We ran the bands' velocities (r2SCAN, with PBEsol's spin-orbit correction) on CuAu2SbTe4 (I-42m) and found that its unscreened plasma frequency ωp from the r²SCAN functional is 2.23 eV.